First-principles data

Crystal, Symmetry, System, Functional, Remark, Result
Ir (100) grown on Li₃NbO₄ (100), -, -, r2SCAN+rVV10, -, shortest film–substrate distance 2.18 Å; interfacial dipole energy 1.90 eV
monoclinic aluminium niobate, C2/m, Si-for-Al substitution, HSE06, further charges may be stable, (+1/0) donor level above the valence band 4.06 eV; (+1/0) donor level below the conduction band 0.61 eV
Fe3Ni, Immm, -, r2SCAN, -, Js 2.32 T; spin polarisation P(EF) -66 %
PbCrO(BO3), Pnma, -, r2SCAN+U, -, principal component of the electric field gradient at the lead site 29.1 ×10²¹ V/m²; lead electric field gradient (EFG) asymmetry parameter 0.68; principal component of the electric field gradient at the chromium site -6.16 ×10²¹ V/m²; chromium electric field gradient (EFG) asymmetry parameter 0.68; magnitude of CQ(Cr) 22.4 MHz; max. NQR freq. (Cr) 12.0 MHz
amorphous TeO2, -, Sb on Te's site, HSE06, this method missed its lab check; a learned potential made the glass, spread (1σ) across sites of the vertical defect level above Ev for charge 0 to +1 0.35 eV; spread (1σ) across sites of the vertical defect level above Ev for charge 0 to -1 0.31 eV
Sn₅Cd₄GeO₁₆, P1̄, "neutral O vacancy defect (site 8 of 8), 26-atom supercell", GW (G0W0 from r2SCAN), -, computed max. energy gap near EF 2.203 eV; computed energy gap between occupied and unoccupied states 2.203 eV
CuCm₂(SO₄)₂(TeO₃)₂, P1̄, -, r2SCAN+U, -, 3d orbital population per Cu atom (occupied states) 9.2; band center ε_3d − E_VBM of occupied Cu states -3.05 eV; per-atom curium 6d orbital population (occupied states) 1.1; centre of the filled Cm 6d band with respect to the valence band maximum -3.73 eV; per-atom curium 5f orbital population (occupied states) 7.1; centre of the filled Cm 5f band with respect to the valence band maximum -0.67 eV
Y₂La₃Mg, P4/mmm, +0.75% uniaxial deformation along [110], OFR2, -, computed energy gap 0.00 eV
CdNi, Fd3̄m, -, r2SCAN, -, incompressibility 106 GPa
C₁₇H₁₈N₂O, P2₁, -, r2SCAN+rVV10, -, mean atomic volume 8.7 Å³/atom
RhTeCl, C2/m, at 600 K, r2SCAN+rVV10, -, cutoff frequency for 50% of the phonon heat transport in 100 nm grains 60 cm^-1; cutoff frequency for 90% of the phonon heat transport in 100 nm grains 107 cm^-1
CuNa₂AsS₄, I4̄2m, -, HSEsol, -, CBM effective mass 0.54 m0
Cu₄SiP₈, I4₁/a, conduction electrons, r2SCAN with spin–orbit coupling, -, thermoelectric power (TEP) at 900 K with doping of 1e+18 per cubic centimetre -726 uV/K; thermoelectric power (TEP) at 900 K with doping of 1e+19 per cubic centimetre -534 uV/K; thermoelectric power (TEP) at 900 K with doping of 1e+20 per cubic centimetre -338 uV/K; thermoelectric power (TEP) at 900 K with doping of 1e+21 per cubic centimetre -153 uV/K
4H-silicon carbide, -, "K-for-C substitution, Wyck. 2b, frac. coords. 1/3 2/3 0.44", DD-RSH-CAM, further charges may be stable, emission FWHM at 300 K for hole capture in charge state +1 0.32 eV
"a-Ge–As–Se–S (15 at.% Ge, 11 at.% As, 55 at.% Se and 19 at.% S)", -, -, r2SCAN+rVV10, a learned potential made the glass, mass density ρm 3.84 g cm⁻³
BaPdS₂O₈, C2/m, -, r2SCAN, -, mean Bader effective charge QB of Ba 1.74 e; mean Bader effective charge QB of Pd 1.06 e; mean Bader effective charge QB of S 4.05 e; mean Bader effective charge QB of O -1.36 e
Sr3Ga2As4, C2/c, "(110) surface, ending in As over Ga, from the bulk band edges", r2SCAN+rVV10, -, surface electron affinity (EA) 2.58 eV
interface of Al₀.₅₆₂₅Ga₀.₄₃₇₅As₀.₆₂₅Sb₀.₃₇₅ with AlAs₁₋ₓSbₓ (x = 0.8125) grown on InP(001), -, -, HSE06 with spin–orbit coupling, -, CBO (AlAs₀.₁₈₇₅Sb₀.₈₁₂₅ − Al₀.₅₆₂₅Ga₀.₄₃₇₅As₀.₆₂₅Sb₀.₃₇₅) -0.059 eV; VBO (Al₀.₅₆₂₅Ga₀.₄₃₇₅As₀.₆₂₅Sb₀.₃₇₅ − AlAs₀.₁₈₇₅Sb₀.₈₁₂₅) -0.174 eV; computed Eg(Al₀.₅₆₂₅Ga₀.₄₃₇₅As₀.₆₂₅Sb₀.₃₇₅) 1.431 eV; computed Eg(AlAs₀.₁₈₇₅Sb₀.₈₁₂₅) 1.197 eV
ordered Cd₀.₅Zn₀.₅Se, P4̄m2, Cd vacancy defect, r2SCAN+rVV10 with HSE06 band edges, further charges may be stable, "0–0 transition energy for electron capture starting from charge state -1 0.97 eV; lattice reorganization energy λ (e⁻ capture, initial q = -1) 0.43 eV; average phonon energy ⟨ħω⟩ for electron trapping at a defect of charge -1 16 meV; lower-bound estimate of the Huang–Rhys parameter S for electron trapping in charge state -1 27.5; classical ΔEb for nonradiative electron capture at charge -1 0.17 eV; PL peak position for radiative electron capture by the -1 charge state 0.54 eV"
AlGaCdS₄, I4̄, -, r2SCAN shifted to the HSE06 gap, -, "direct absorption onset at α = 1 μm⁻¹ 3.79 eV; computed absorption onset relative to the band gap 0.08 eV; direct absorption onset at α = 10 μm⁻¹ 4.68 eV; direct optical absorption coefficient α at λ = 589 nm 0.00 per μm; ideal solar cell efficiency η (thickness L = 0.5 μm, direct absorption) 0.4 %"
Zn₂PtSc₃, P3̄m1, -, PBEsol with spin–orbit coupling, -, high-energy cut-off of the phonon spectrum 34 meV
C₆N₆O₃, P2₁/c, under 2 GPa, rVV10, -, lowest zone-centre optic mode frequency (negative when imaginary) 27.90 cm^-1
KCoPO4·H2O, Pc, -, r2SCAN+U, -, principal component of the electric field gradient at the potassium site -1.49 ×10²¹ V/m²; potassium electric field gradient (EFG) asymmetry parameter 0.26; magnitude of CQ(K) 2.18 MHz; max. NQR freq. (K) 1.10 MHz; principal component of the electric field gradient at the cobalt site 9.13 ×10²¹ V/m²; cobalt electric field gradient (EFG) asymmetry parameter 0.67
NbTaSrCa₃O₉, P3m1, -, r2SCAN, -, mean clamped-ion dielectric constant 3.608; directionally averaged long-wavelength refractive index 1.900; linear birefringence (e-ray index minus o-ray index) -0.144